Q: What does HSE06+SOC give for InP/InAs on GaAs0.3125Sb0.6875(001)?
A: The CBO (second layer − the first layer) is -0.480 eV, the VBO (first layer − the second layer) is -0.441 eV, the computed bandgap of the first layer is 1.24 eV and the computed bandgap of the second layer is 0.317 eV.
In experiments on the interface of InP with InAs, the conduction band offset is 0.5 eV (InP's edge is the higher).

Q: What does r2SCAN+rVV10 give for CsKHgS2 (Cmme, orthorhombic)?
A: The n(S 3p) per atom summed over filled states is 5.1 and the normalized first moment of the occupied S 3p projected density of states about the VBM is -0.97 eV.

Q: What does r²SCAN give for K2Ca2IrO6 (C2/m)?
A: The magnetic ordering temperature in the mean-field approximation is 45 K, the Curie–Weiss temperature is -73 K, the spin-wave bandwidth is 10 meV and the spin-wave velocity vsw (maximum) is 7.0 km/s.

Q: What does r²SCAN give for NaBaBS3 (C2/m, monoclinic)?
A: The enthalpy of formation is -1.48 eV atom⁻¹.